MgGa2HfO6 (space group R3) / r²SCAN / bulk modulus B0: 188 GPa
InSiSe3 (space group C2/m, monoclinic), substitutional arsenic on the selenium site, site 4i at 0.31 0 0.39, in the growth that favours it most / r²SCAN+rVV10 with HSE06 band edges / defect formation energy at mid-gap: 0.43 eV
film of V (100) on Pd2Ge (10-10) / r²SCAN+rVV10 / work of separation (WoS): 4.13 J/m2 / minimum interfacial distance: 2.48 Å / contact potential difference Φ(film) − Φ(substrate): -0.971 eV
K2CaZr(C2O4)4·8H2O (space group I-4, tetragonal) / r²SCAN+rVV10 / elastic constant C11: 86.2 GPa / elastic constant C12: 18.5 GPa / elastic constant C13: 16.8 GPa / elastic constant C33: 41.1 GPa / elastic constant C44: 12.2 GPa / elastic constant C66: -0.2 GPa
RhSiTe3 (space group R-3, rhombohedral), at 600 K / r²SCAN+rVV10 / size of cubic forces relative to harmonic forces in per cent for classical thermal motion: 22 / 100 × τ_4ph⁻¹/τ_total⁻¹ for heat-carrying modes: 7 / percentage contribution of tunneling to thermal conductivity: 1
BaSi6N8 (space group Imm2, orthorhombic), vacancy on the silicon sublattice, site 4d at 0 0.37 0.48 / r²SCAN with HSE06 band edges / number of unpaired spins in charge state +4: 0.00 / number of unpaired spins in charge state +2: 0.00 / number of unpaired spins in charge state +1: 1 / number of unpaired spins in charge state 0: 0.00 / number of unpaired spins in charge state -1: 1 / number of unpaired spins in charge state -2: 0.00
Y2TiPt4Ge3 (space group P-4m2) / r²SCAN / yttrium 4d occupation number per atom: 2.0 / centroid of the occupied Y 4d PDOS (EF = 0): -2.69 eV / titanium 3d occupation number per atom: 2.8 / centroid of the occupied Ti 3d PDOS (EF = 0): -2.20 eV / platinum 5d occupation number per atom: 8.9 / centroid of the occupied Pt 5d PDOS (EF = 0): -4.15 eV
Sn2Pd7Ba3 (space group R-3m, rhombohedral) / r²SCAN / mean Ba Bader volume: 25.0 Å3 / mean Pd Bader volume: 21.8 Å3 / mean Sn Bader volume: 19.2 Å3
NiMgO2 (space group I4_1/amd, tetragonal) / rigid-ion Morse (force field) (remark: not the ground state) / lowest optical-branch frequency at the BZ center (negative for an imaginary mode): 187.7 cm^-1
PdCu2Tl3Br8 (space group P-3m1, trigonal) / r²SCAN+U+rVV10 / average partial charge on thallium by Bader partitioning: 0.75 e / average partial charge on copper by Bader partitioning: 0.60 e / average partial charge on palladium by Bader partitioning: 0.58 e / average partial charge on bromine by Bader partitioning: -0.50 e
mercuric silicofluoride (space group R-3, rhombohedral) / r²SCAN / formation energy from the elements: -2.74 eV atom⁻¹
Sn5TeS4 (space group C2/m) / r²SCAN + SOC (remark: The undoped crystal's own electrons and holes change the coefficient by 10 μV/K or more up to 10¹⁹ per cm³ at 300 K, up to 10¹⁹ at 600 K and up to 10²⁰ at 900 K, and the second set's often at heavier doping and lower temperature too. Those values hang on the gap, and on giving electrons and holes the same relaxation time. r2SCAN can close a real gap. HSE06 gives these bands no gap) / thermopower of the undoped material at 300 K assuming DOS-proportional scattering: 44 μV K⁻¹ / thermopower of the undoped material at 600 K assuming DOS-proportional scattering: 39 μV K⁻¹ / thermopower of the undoped material at 900 K assuming DOS-proportional scattering: 44 μV K⁻¹
ThCu2K2S4 (space group C2/m, monoclinic) / HSE06 + SOC / thermopower of the undoped material at 900 K assuming DOS-proportional scattering: -536 μV K⁻¹
Zr0.741Te0.259Se2 (space group P-3m1), random alloy / r²SCAN+rVV10 / enthalpy of mixing: 10.1 meV per atom / alloy interaction parameter: 0.158 eV per shared site / volumetric mass density: 5.44 g/cm³ / departure of the cell volume from Vegard's law (positive if larger): 0.8 %
AmOCl (space group P4/nmm), +1.5% uniaxial strain along [110] / GGA-PBEsol / unit-cell edge length a: 3.975 Å / c-axis lattice parameter: 6.620 Å / volumetric mass density: 9.353 g/cm³ / average nearest-neighbour interatomic distance: 2.536 Å / shortest O–neighbor distance in the first coordination shell: 2.300 Å / largest O–ligand distance in the first coordination shell: 2.300 Å [experiment: unstrained AmOCl (P4/nmm): a = 4 Å, density = 8.95 g/cm³ (X-ray diffraction)]
Ir12HfSc3 (space group P4/mmm, tetragonal) / r²SCAN / volume-normalized absorption cross section of a small nanosphere in water (400–700 nm): 14 μm²/μm³ / volume-normalized absorption cross section of a small nanosphere in water (700–1350 nm): 3.4 μm²/μm³
Bi6CoO16S2 (space group C2, monoclinic) / r²SCAN+U and HSE06 (remark: signs depend on the cell's orientation) / piezoelectric matrix element e34 (stress-charge form): 0.49 C/m² / piezoelectric matrix element e36 (stress-charge form): 0.12 C/m²
CoWB (space group Pnma, orthorhombic), electrons / HSE06 + SOC / Seebeck coefficient α for a doping density of 1e+18/cm³ at 900 K: -8 μV K⁻¹ / Seebeck coefficient α for a doping density of 1e+19/cm³ at 900 K: -8 μV K⁻¹ / Seebeck coefficient α for a doping density of 1e+20/cm³ at 900 K: -9 μV K⁻¹ / Seebeck coefficient α for a doping density of 1e+21/cm³ at 900 K: -16 μV K⁻¹
Cu2GeTe2 (space group C2/c, monoclinic) / r²SCAN+rVV10 / centroid of the occupied Te 5s PDOS (EF = 0): -11.93 eV / tellurium 5p occupation number per atom: 4.4 / centroid of the occupied Te 5p PDOS (EF = 0): -3.61 eV
TiPdTeO6 (space group P-31c, trigonal), at 300 K / r²SCAN / size of cubic forces relative to harmonic forces in per cent for classical thermal motion: 14 / 100 × τ_4ph⁻¹/τ_total⁻¹ for heat-carrying modes: 4 / percentage contribution of tunneling to thermal conductivity: 4
BaSF (space group C2/m, monoclinic), at 300 K / r²SCAN / κph: 2.8 W/m-K / phonon thermal conductivity of the isotopically pure crystal: 2.8 W/m-K / κL at 100 nm grain size: 2.1 W/m-K / lattice contribution to the thermal diffusivity: 1.7 mm²/s / isochoric heat capacity Cv: 1.69 MJ/(m³ K) / Cv-weighted anharmonic phonon linewidth as % of frequency: 2.5
skutterudite Ge3Ir2S3, substitutional oxygen on the sulfur site, site 18f at 0.03 0.19 0.83 / r²SCAN with HSE06 band edges / (0/-1) defect level above the top of the valence band: 1.25 eV / (0/-1) defect level below the bottom of the conduction band: 0.34 eV / (-1/-2) defect level above the top of the valence band: 1.40 eV / (-1/-2) defect level below the bottom of the conduction band: 0.19 eV
Zn3AgSr2 (space group Imm2, orthorhombic) / r²SCAN / Zn–Zn nearest-neighbor distance: 2.58 Å / minimum silver–zinc bond distance d_min: 2.67 Å / minimum strontium–zinc bond distance d_min: 3.34 Å
ilmenite cadmium metastannate, +2% uniaxial strain along [11-20] / GGA-PBEsol / elastic strain energy: 2.708 meV per atom / uniaxial stress (tension positive): 3.398 GPa